Calculated properties

Q: What does r2SCAN give for Zr2Pb2B in No. 164?
A: The total spin moment is 0.00 μB/formula unit.

Task: estimate the r2SCAN result for ScCo6Ge6 in P-62m.
Answer: total spin moment 0.00 μB/formula unit

Q: What does r2SCAN give for ZrV2Pd8 in C2/m?
A: The total spin moment is 0.00 μB/formula unit.

Task: estimate the r2SCAN result for MgNi3Ga2 in No. 194.
Answer: total spin moment 0.00 μB/formula unit

Q: What does r2SCAN give for Ag3Cu4O8 in No. 2?
A: The total spin moment is 0.00 μB/formula unit.

Task: estimate the r²SCANh result for Cu8ScIn7Se8S8 in No. 5.
Answer: total spin moment 0.00 μB/formula unit

Task: estimate the r²SCAN+U+rVV10 result for MgCoCl4·8H2O in P-1.
Answer: total spin moment 0.00 μB/formula unit

Q: What does r2SCAN give for V5Si4 in No. 92?
A: The total spin moment is 1.91 μB/formula unit.

Task: estimate the r2SCAN result for Mn9InGa2 in No. 189 (remark: another spin order may be lower).
Answer: total spin moment 25.73 μB/formula unit

Task: estimate the r²SCAN+rVV10 result for SeIBr in No. 8.
Answer: total spin moment 0.00 μB/formula unit

Task: estimate the r2SCAN result for SrSi(BO3)2 in No. 148.
Answer: total spin moment 0.00 μB/formula unit

Task: estimate the r²SCAN+rVV10 result for anti-Ruddlesden-Popper Ca4P2O.
Answer: total spin moment 0.00 μB/formula unit

Task: estimate the r2SCAN result for CaF2-type PtGa2.
Answer: total spin moment 0.00 μB/formula unit

Task: estimate the PBE result for RhSbTe3 in No. 62.
Answer: total spin moment 0.00 μB/formula unit

Q: What does r²SCAN+U give for KFeO2 in I-42d?
A: The total spin moment is 0.00 μB/formula unit.

Q: What does PBE give for NdSeCl in No. 189 (remark: 4f moments left out)?
A: The total spin moment is 0.00 μB/formula unit.